{"formula": "rhombohedral intermetallic Zr3Ag2Al7", "sg": "#166", "xc": "r2SCAN meta-GGA", "formation enthalpy [eV per atom]": -0.40}
{"formula": "tetragonal Ca4Bi2Sb (calcium bismuth antimonide)", "sg": "#122", "xc": "r²SCAN+rVV10", "formation enthalpy [eV per atom]": -1.08}
{"formula": "monoclinic PdNbO4 (palladium niobium oxide)", "sg": "#15", "case": "no spin", "xc": "r2SCAN meta-GGA", "formation enthalpy [eV per atom]": -1.84}
{"formula": "monoclinic ordered Ba0.5Sr0.5TeO3", "sg": "#4", "xc": "r²SCAN+rVV10", "formation enthalpy [eV per atom]": -2.16}
{"formula": "orthorhombic Ti2Si5 (titanium silicide)", "sg": "#59", "xc": "r2SCAN meta-GGA", "formation enthalpy [eV per atom]": -0.40}
{"formula": "monoclinic ordered Cd0.5Hg0.5Se0.25S0.5Te0.25", "sg": "#6", "xc": "DFT (PBEsol)", "formation enthalpy [eV per atom]": -0.36}
{"formula": "trigonal In3SbTe2", "sg": "#164", "xc": "DFT (PBEsol)", "formation enthalpy [eV per atom]": -0.21}
{"formula": "orthorhombic ordered RbCuS0.5Se0.5", "sg": "#38", "xc": "DFT (PBEsol)", "formation enthalpy [eV per atom]": -0.70}